Crystal, Symmetry, System, Functional, Remark, Result
NaAgHgGeSSe3, P1, -1% biaxial strain in the (010) plane, PET-OMat-S (machine-learned potential), without LO-TO splitting, highest optical phonon frequency at Γ 342 cm^-1
rhombohedral Sr-Ni-Sn compound SrNi₂Sn, "R3̄m, rhombohedral", -, r2SCAN, -, d_NN(Ni–Sn) 2.53 Å; d_NN(Sr–Ni) 2.95 Å